At the r2SCAN level, sodium niobium oxide [No. 221] shows a unit cell volume of 61.46 Å³ and a number of atoms in the cell of 5.
At the r2SCAN level, PbTiO3 [Imma] shows a unit cell volume (Z = 4) of 263.6 Å³ and a volume per atom of 13.18 Å³.
At the r²SCAN+SOC level, TiMoN [Imma] shows a unit cell volume (Z = 4) of 143.8 Å³.
At the r²SCAN+rVV10 level, Cs3TlMg2I8 [No. 164] shows a unit cell volume (14 atoms) of 678.2 Å³.
According to r²SCAN+rVV10, Zr2Sn3S4Se6 [No. 156] has a unit cell volume (Z = 1) of 372.2 Å³.
According to MACE-MPA-0 (machine-learned potential), B2AlP2As [No. 156] has a unit cell volume (Z = 1) of 90.93 Å³.
According to PBEsol, Sc6Sn2O [No. 164] has a unit cell volume (Z = 1) of 173.2 Å³.
At the PBEsol level, Li3Co2ZnO6 [No. 12] shows a unit cell volume (Z = 2) of 199.4 Å³.
According to PBEsol, Ag4SnBi [No. 216] has a unit cell volume of 489.5 Å³ and a number of formula units Z of 4.
At the optB86b-vdW level, Li2Au2P2S6 [C2/m] shows a unit cell volume of 498.0 Å³, a number of atoms in the cell of 24 and a volume per atom of 20.75 Å³.
According to LDA, Ga4AlAs2P3 [No. 44] has a unit cell volume of 414.2 Å³ and a number of formula units Z of 2.
At the r²SCAN+D3(BJ) level, C12H6N2O2S [No. 14] shows a unit cell volume (Z = 4) of 986.9 Å³ and a volume per atom of 10.73 Å³.
According to r²SCAN+rVV10, Ta2NiTe3 [No. 12] has a unit cell volume (24 atoms) of 560.4 Å³.
At the HSEsol level, silver(I) iodide [No. 156] shows a unit cell volume (Z = 6) of 402.2 Å³.
At the SevenNet-l3i5 (machine-learned potential) level, LaScO3 [P3m1] shows a unit cell volume (Z = 1) of 71.22 Å³.
According to PBEsol, Cd4HgS5 [No. 44] has a unit cell volume of 499.0 Å³ and a number of atoms in the cell of 20.
At the LDA level, barium acetylide [No. 15] shows a unit cell volume (Z = 4) of 264.0 Å³ and a volume per atom of 22.00 Å³.
According to SevenNet-0 (machine-learned potential), diindium tritelluride [No. 11] has a unit cell volume of 369.4 Å³ and a number of formula units Z of 2.
According to GFN1-xTB (tight binding), Ti [Ibam] has a unit cell volume (12 atoms) of 225.9 Å³.
According to HSE06, Mg2SnGeP4 [No. 82] has a unit cell volume (16 atoms) of 375.5 Å³.
According to r²SCANh, Mg3Sn2Se5 [R-3m] has a unit cell volume (hexagonal axes) of 700.3 Å³ and a number of formula units Z of 3.
At the r2SCAN level, Ca12Sb3(BO3)4As [No. 194] shows a unit cell volume (Z = 2) of 1146 Å³ and a volume per atom of 17.90 Å³.
According to PET-OMat-S (machine-learned potential), BeSc2P2Te [No. 187] has a unit cell volume (Z = 1) of 145.2 Å³.
At the r2SCAN level, Mg2IrPt2Al [No. 99] shows a unit cell volume (12 atoms) of 177.8 Å³.